With r2SCAN with HSE06 band edges, we obtain for a C atom occupying an O lattice site in vanadium oxide V2O5 (space group Cc) (crystallographic site 4a located at 0.39, 0.24, 0.61) (remark: further charges may be stable) an unpaired electron count at charge +4 of 0.00 and an unpaired electron count at charge +3 of 1.
Calculations on Se on Zn's site in MgZn2Se3 (space group Cc) (site 4a at 0.0 0.42 0.0) with r2SCAN with HSE06 band edges yield an unpaired electron count at charge +2 of 0.00, an unpaired electron count at charge +1 of 1, an unpaired electron count at charge 0 of 0.00, an unpaired electron count at charge -1 of 1 and an unpaired electron count at charge -2 of 0.00.
Calculations on a Co atom occupying a Ta lattice site in M-TbTaO4 with r2SCAN with HSE06 band edges yield an unpaired electron count at charge +3 of 5, an unpaired electron count at charge +1 of 3, an unpaired electron count at charge -1 of 5, an unpaired electron count at charge -2 of 4 and an unpaired electron count at charge -3 of 3.
Calculations on C on O's site in RbYO2 (space group R-3m) with r2SCAN with HSE06 band edges (remark: further charges may be stable) yield an unpaired electron count at charge +4 of 0.00, an unpaired electron count at charge 0 of 2, an unpaired electron count at charge -1 of 1 and an unpaired electron count at charge -2 of 0.00.
Calculations on interstitial Ca in Ca11Al14O32 (space group C2) with r2SCAN with HSE06 band edges (remark: further charges may be stable; Its formation energy is below zero at every Fermi level, so either the crystal takes up this defect in bulk, or a competing phase that would limit it isn't listed) yield an unpaired electron count at charge +2 of 0.00, an unpaired electron count at charge +1 of 1 and an unpaired electron count at charge 0 of 0.00.
Calculations on antisite Th on the Cu sublattice in thallium copper thorium selenide TlCuThSe3 (space group Cmcm) with r2SCAN+rVV10 with HSE06 band edges yield an unpaired electron count at charge +3 of 0.00, an unpaired electron count at charge +2 of 1 and an unpaired electron count at charge -3 of 2.
Calculations on a Li atom occupying a Mg lattice site in Na2MgSi5O12 pyroxene with r2SCAN with HSE06 band edges yield an unpaired electron count at charge +1 of 2, an unpaired electron count at charge 0 of 1 and an unpaired electron count at charge -1 of 0.00.
With r2SCAN with HSE06 band edges, we obtain for a Eu atom occupying a Cd lattice site in Ag2CdSiSe2S2 (space group C2) (remark: further charges may be stable) an unpaired electron count at charge +1 of 6 and an unpaired electron count at charge 0 of 7.